First-principles data

compound, space group, theory, volume [Å³ per atom]
rhombohedral Sr2Cu7, R-3m, r2SCAN, 16.8